Simulation summary

monoclinic Ta$_{2}$La$_{5}$O$_{12}$ in No. 12 | r²SCAN | bulk modulus 142 GPa
tetragonal GaCuPt$_{2}$Sr in No. 119 | r²SCAN | bulk modulus 107 GPa
Rh2As in Fm-3m | r²SCAN | bulk modulus 211 GPa
tetragonal Al$_{2}$ZnAgLa in No. 119 | r²SCAN | bulk modulus 79 GPa
IrTeSe2 in P1 | r²SCAN | bulk modulus 54 GPa
silver hafnium nitride AgHf$_4$N$_3$ in R-3m, no. 166 | r²SCAN | bulk modulus 198 GPa
rhombohedral Al$_{2}$Ga$_{2}$Ni$_{3}$ in No. 166 | r²SCAN | bulk modulus 148 GPa
Nd2(HPO3)3·H2O in P21/c | r²SCAN | bulk modulus 56 GPa
monoclinic C$_{10}$H$_{14}$O$_{3}$ in No. 4 | r2SCAN+rVV10 | bulk modulus 12 GPa
orthorhombic Zn$_{3}$RhBa$_{2}$ in No. 69 | r²SCAN | bulk modulus 37 GPa
hexagonal SnZn$_{3}$Mg$_{2}$ in No. 194 | r²SCAN | bulk modulus 56 GPa
hexagonal BaPdAs in No. 187 | LDA | bulk modulus 74 GPa
orthorhombic TaScO$_{4}$ in No. 30 | MACE-MPA-0+D3(BJ) (machine-learned potential) | bulk modulus 166 GPa
monoclinic MgSbF$_{5}$ in No. 14 | r2SCAN+rVV10 | bulk modulus 50 GPa
tetragonal RuWTaTi in No. 99 | r²SCAN | bulk modulus 239 GPa
MoMnSi in P-62m | r²SCAN | bulk modulus 185 GPa
tetragonal Ag$_{3}$Ir$_{4}$W in No. 139 | PET-OMat-S (machine-learned potential) | bulk modulus 197 GPa
Y2NiSn6 in Amm2 | r²SCAN | bulk modulus 71 GPa
HfZrTi2S4Se4 in C2/m | vdW-DF2 | bulk modulus 31 GPa
monoclinic C$_{8}$H$_{16}$Au$_{2}$N$_{8}$Zn in No. 12 | r2SCAN+rVV10 | bulk modulus 15 GPa
tetragonal Ni$_{4}$UAs$_{2}$ in No. 136 | r²SCAN | bulk modulus 158 GPa
Mg10Si3O14(OH)4 in Pnn2 | LDA | bulk modulus 158 GPa; vs measured: Mg10Si3O14(OH)4 (superhydrous phase B, Pnnm): bulk modulus 132.2 GPa (300 K, Birch-Murnaghan fit, pressure derivative fixed at 5.8, in situ X-ray diffraction)
orthorhombic NbTaC in No. 62 | r²SCAN | bulk modulus 255 GPa
triclinic CoBi$_{15}$Y$_{16}$O$_{48}$ in No. 1 | r²SCAN | bulk modulus 50 GPa